DFT results

At the PET-OMat-S (machine-learned potential) level, Sn₂SeTe (space group R3̄m, No. 166) shows a unit cell volume (hexagonal axes) of 362.2 Å³ and a number of formula units Z of 3. At the HSE06 level, Cs4SnPb3Br12 (space group I4/m) shows a volume of the conventional unit cell (40 atoms) of 1636 Å³. According to r2SCAN, Cu₂Pd₃B (space group Cmmm, No. 65) has a conventional cell volume (12 atoms) of 152.8 Å³ and a volume per atom of 12.73 Å³. At the PBEsol level, Zn₂V₂C (space group R3̄m, No. 166) shows a cell volume V (hexagonal axes, 15 atoms) of 182.5 Å³ and a volume per atom of 12.17 Å³.